First-principles data

At the DFT (PBEsol) level, Sn2PbRb2Se4 in C2/m, monoclinic (remark: doubtful) shows a reciprocal of the direction-averaged inverse hole effective mass of 0.301 m_e.

According to HSE06+D3(BJ), a free-standing 2D crystal of MnS2O6F2 in P-3, trigonal (3 layers) has a reciprocal of the direction-averaged inverse hole effective mass of 3.277 m_e and a maximum local spin moment of 4.479 μ_B.

According to DFT-LDA, BaSeSO6 in R3, rhombohedral has a reciprocal of the direction-averaged inverse hole effective mass of 1.974 m_e, a highest zone-center phonon frequency of the computed cell of 1229 cm⁻¹ and an enthalpy of mixing ΔH_mix from the R3 end members BaS2O6 and BaSe2O6 of 6.042 meV atom⁻¹.

According to WC, LiNaK2SSe in Pmm2, orthorhombic (remark: doubtful) has a reciprocal of the direction-averaged inverse hole effective mass of 1.263 m_e.

At the r2SCAN meta-GGA level, NaClF in I4/mmm shows a reciprocal of the direction-averaged inverse hole effective mass of 1.694 m_e.

According to r2SCAN+D3(BJ), C5FeO5 in C2/c, monoclinic (-2% biaxial strain in the (001) plane) (remark: doubtful) has a reciprocal of the direction-averaged inverse hole effective mass of 6.021 m_e.

At the SCAN level, Na2RbBN2 in I4/mmm, tetragonal (remark: doubtful) shows a reciprocal of the direction-averaged inverse hole effective mass of 2.348 m_e.

According to DFT (PBEsol), Mg2Zn2S3Se in R3m has a reciprocal of the direction-averaged inverse hole effective mass of 0.576 m_e and a median ħω of optical transitions of 6.152 eV.